Simulation summary

1. (11-20)-oriented RuCuAl₄ surface (R-3m, rhombohedral), slab thickness = 8.2 Å: GGA-PBEsol surface energy 1.52 J/m²
2. (001)-oriented Ba₄Ge₄H surface (Pmc2₁, orthorhombic): r2SCAN+rVV10 surface energy 0.50 J/m²
3. BaNH (Pnma), (010) surface: r2SCAN+rVV10 (remark: perhaps lowered by a distortion) surface energy 0.50 J/m²
4. (10-10)-oriented CoAgSb₂ surface (P-3m1, trigonal), slab thickness = 3.5 Å: LDA surface energy 0.95 J/m²
5. (001)-oriented BaIr₂Al₂ surface (P4/nmm, tetragonal), same facet, different termination: GGA-PBE surface energy 1.01 J/m²
6. (0001)-oriented hexagonal gallium(II) telluride surface (P6₃/mmc, hexagonal): r2SCAN+rVV10 surface energy 0.12 J/m²
7. (001)-oriented CuAl₄ surface (C2/m, monoclinic), slab thickness = 11.9 Å: EAM (force field) surface energy 0.97 J/m²
8. (010)-oriented YTeBr surface (Cmcm, orthorhombic): r2SCAN+D4 surface energy 0.07 J/m²
9. In3PAs2 (C2221), (110) surface, 5.7 Å film: TPSS (remark: doubtful: it includes the strain energy of another functional's geometry) surface energy 0.52 J/m²
10. (11-20)-oriented ZnFeTe₂ surface (P-3m1, trigonal), slab thickness = 8.3 Å: GGA-PBE (remark: doubtful: it includes the strain energy of another functional's geometry) surface energy 0.38 J/m²
11. (001)-oriented CeBe₂N₂ surface (I4/mmm, tetragonal): r²SCAN surface energy 1.10 J/m²
12. (110)-oriented ScNiSi₂ surface (Cmcm, orthorhombic), spin polarization neglected: r²SCAN surface energy 1.55 J/m²
13. (010)-oriented ordered PdGe₀.₅Si₀.₅ surface (Pmc2₁, orthorhombic), slab thickness = 12.5 Å: PET-OMAD-S (machine-learned potential) surface energy 1.65 J/m²
14. (110)-oriented TiSnSe₄ surface (Imma, orthorhombic), slab thickness = 5.3 Å: r²SCAN (remark: doubtful: it includes the strain energy of another functional's geometry) surface energy 0.25 J/m²
15. (001)-oriented zinc tungstate surface (P2/c, monoclinic), slab thickness = 10.0 Å: GGA-PBE surface energy 0.76 J/m²
16. (100)-oriented LiRu₂Al₃ surface (Cmmm, orthorhombic): r2SCAN+rVV10 surface energy 1.93 J/m²
17. (151)-oriented PdAl₁₂ surface (Cmmm, orthorhombic): r²SCAN surface energy 1.02 J/m²
18. (010)-oriented ordered Ta₀.₇₅Nb₀.₂₅C surface (C2/m, monoclinic), slab thickness = 6.3 Å: r²SCAN surface energy 3.38 J/m²
19. (110)-oriented ScPd₂Sb surface (Fm-3m, cubic): r²SCAN surface energy 0.99 J/m²
20. CsNb2S4 (P-6m2), (0001) surface: r²SCAN surface energy 0.26 J/m²
21. (201)-oriented Ac₂MgNi₂ surface (P4/mbm, tetragonal), spin polarization neglected: r²SCAN surface energy 0.82 J/m²
22. (0001)-oriented ThGeS surface (P-3m1, trigonal): r2SCAN+rVV10 surface energy 0.13 J/m²
23. (111)-oriented TiNiSb surface (F-43m, cubic), spin polarization neglected: r2SCAN+rVV10 surface energy 1.47 J/m²
24. (100)-oriented β-NaFeO2-type zinc germanium nitride surface, slab thickness = 10.9 Å: GGA-PBEsol surface energy 1.76 J/m²